Computed values

crystal, theory, remark, density ρ of the insulating film [g/cm3], ε_inf (insulator)
Si with an a-Zr0.6Ga0.4O1.8 overlayer, DFT-r2SCAN, a learned potential made the glass; this method failed its lab check, 5.222, 4.176
4H-SiC with an a-Al0.8Hf0.2O0.97N0.42 overlayer, DFT-r2SCAN, a learned potential made the glass, 4.65, 3.59
InGaAs2 with an a-Ga0.7Si0.3O1.65 overlayer, DFT-r2SCAN, a learned potential made the glass; this method failed its lab check, 3.774, 2.767
amorphous Si0.8Nb0.2O2.1 on SiGe3, DFT-r2SCAN, a learned potential made the glass; this method failed its lab check, 2.675, 2.501
Si3Ge with an a-Si0.6Ba0.4O1.6 overlayer, DFT-r2SCAN, a learned potential made the glass; this method failed its lab check, 3.674, 2.572
single-layer MoSe2 with an a-Al2Mg2O5 overlayer, DFT-r2SCAN, a learned potential made the glass; this method failed its lab check, 2.834, 2.681
GaN with an a-Ta0.6Ge0.4O2.3 overlayer, DFT-r2SCAN, a learned potential made the glass, 5.587, 3.335
4H-SiC with an a-Zr0.9Sr0.1O1.9 overlayer, DFT-r2SCAN, a learned potential made the glass, 5.159, 4.342
Ge with an a-LaPO4 overlayer, DFT-r2SCAN, a learned potential made the glass; this method failed its lab check, 4.287, 3.006
GaN with an a-Mg0.8Si0.2O0.73N0.31 overlayer, DFT-r2SCAN, a learned potential made the glass, 2.82, 3.20
single-layer MoS2 with an a-Hf2Tb2O7 overlayer, DFT-r2SCAN, a learned potential made the glass; this method failed its lab check, 8.545, 3.986
amorphous SiSnO4 on 4H-SiC, DFT-r2SCAN, a learned potential made the glass, 3.737, 2.690
GaN with an a-Zr0.8Ga0.2O1.9 overlayer, DFT-r2SCAN, a learned potential made the glass, 5.136, 4.244